Calculated properties

When Pt$_2$Sn$_5$ [R-3m, no. 166] is calculated with r2SCAN+rVV10, the unit cell volume (hexagonal axes, 21 atoms) is 491.7 Å³ and the volume per atom is 23.41 Å³. When Ge$_2$O$_8$SiSn [Cmmm, no. 65] is calculated with r²SCAN, the unit-cell volume is 229.5 Å³ and the number of formula units Z is 2. When Cd$_3$Pb$_3$S$_2$SeTe$_3$ [Cm, no. 8] is calculated with SevenNet-0 (machine-learned potential), the conventional cell volume is 673.2 Å³ and the number of formula units Z is 2. We ran r²SCAN on Cu$_{10}$Hf$_5$Zr [I4mm, no. 107] and found that its unit-cell volume is 490.6 Å³, its number of formula units Z is 2 and its volume per atom is 15.33 Å³. When MoO$_5$W [I4mm, no. 107] is calculated with r²SCAN, the cell volume is 247.7 Å³, the number of atoms in the cell is 14 and the volume per atom is 17.69 Å³. When Ag$_2$CuNiTi$_2$Zn$_2$ [P-4m2, no. 115] is calculated with PET-OMat-S (machine-learned potential), the unit cell volume is 118.8 Å³ and the number of atoms in the cell is 8. When AuLa [Pnma, no. 62] is calculated with PBE, the unit cell volume is 223.5 Å³ and the number of atoms in the cell is 8. We ran LDA on CaO$_2$SeTi [Pmm2, no. 25] and found that its unit-cell volume is 76.08 Å³, its number of formula units Z is 1 and its volume per atom is 15.22 Å³.